crystal  space group  case  functional  E_vac − EF [eV]
tetragonal Ga1 Ir2 Si1 Sr1 (100)  P4/nmm, No. 129  -  DFT-r2SCAN  3.74
monoclinic Au3 Bi1 Sr2 (10-1)  P21/m, No. 11  -  DFT-PBEsol  3.84
tetragonal S1 Si1 Y2 (110)  I41/amd, No. 141  9.9 Å slab  DFT-r2SCAN  3.72
RuCoSi2  P21  (100) surface, 9.1 Å film  DFT-PBEsol  4.50
rhombohedral Bi1 Pb1 Te3 (11-26)  R-3, No. 148  -  r2SCAN+rVV10  4.65
cubic Cu1 Ge1 Rh2 (110)  Fm-3m, No. 225  outermost layer Cu1 Ge1 Rh2, subsurface Cu1 Ge1 Rh2  DFT-r2SCAN  4.85
rock-salt lanthanum monoxide (311)  Fm-3m, No. 225  -  DFT-r2SCAN  2.44
Sr2Ir3Sb  R-3m  (0001) surface  DFT-r2SCAN  2.16
tetragonal Ta1 W4 (100)  I4/m, No. 87  7.1 Å slab  DFT-PBEsol  4.51
Sc3SiSe2  C2/c  (110) surface, ending in half a plane of Se over Sc  DFT-r2SCAN  3.29
SnSe2  -  P substituting for Se in a sheet, 1 in 24  DFT-PBEsol  5.95
orthorhombic Ge1 Ta2 (100)  Pnma, No. 62  10.2 Å slab  DFT (LDA)  3.46
cubic Be2 Nb1 Os1 (111)  Fm-3m, No. 225  -  DFT-r2SCAN  3.76
orthorhombic Co1 Ga4 Sr1 (101)  Pmma, No. 51  outermost layer Ga, subsurface Sr  DFT-r2SCAN  3.67
Hf5S8  R-3m  (10-11) surface, ending in half a plane of S over 2 Hf  DFT-r2SCAN  5.27
LaRu4P12  Im-3  (110) surface, ending in half a plane of P over 2 P  DFT-r2SCAN  4.86
orthorhombic O5 Ru1 W1 (100)  Pmma, No. 51  5.8 Å slab  DFT-PBEsol  4.80
monoclinic Au4 La3 Sn2 (010)  C2/m, No. 12  9.4 Å slab  DFT-HSE06  3.50
tetragonal Ac1 In2 Ir2 (213)  I4/mmm, No. 139  -  r2SCAN+rVV10  3.64
rhombohedral copper chromium diselenide (CuCrSe2)  R3m, No. 160  (10-14) facet, outermost layer half a layer of Cu, subsurface Se  DFT-r2SCAN  5.13
orthorhombic Ir1 O1 Sc3 (001)  Cmcm, No. 63  outermost layer ScIr, subsurface Sc  DFT-r2SCAN  3.55
monoclinic Fe7 Mn2 Si3 (10-2)  P21/m, No. 11  -  DFT-r2SCAN  4.54
monoclinic As5 Sc6 Se1 (010)  C2/m, No. 12  17.2 Å slab  r2SCAN-L  3.87
tetragonal Co1 Mg1 Sc2 (110)  P4/mmm, No. 123  8.8 Å slab  HISS  3.55